Simulation summary

Pa-3 MgSe2 (100) on Fm-3m CaS (100)
functional: r²SCAN+rVV10
work of separation: 0.362 J/m²
shortest distance across: 2.89 Å
interface dipole: 0.562 eV

Fe2Rh5Ir5 intermetallic in P-1, #2
functional: r2SCAN
sizes of spin moments (with spin-orbit coupling, Fe): 3.24 μB

barium cadmium plutonium oxide (BaCdPuO5) in C2/c, #15
functional: r²SCAN+U
electrons per atom (filled shells, Ba 5p): 5.9
band centre from the valence band top (filled shells, Ba 5p): -10.86 eV
electrons per atom (filled shells, Cd 4d): 9.9
band centre from the valence band top (filled shells, Cd 4d): -7.20 eV
electrons per atom (filled shells, Pu 6d): 1.6
band centre from the valence band top (filled shells, Pu 6d): -3.42 eV

LiLa2HO3 in Immm, #71
functional: r2SCAN
mean longitudinal polar phonon: 65 meV